Simulation summary

| Formula | Symmetry | Theory | Volume of the unit cell (40 atoms) [Å³] |
|---|---|---|---|
| AcIr₂Be₂ | Fddd, No. 70 | DFT (PBE) | 704.8 |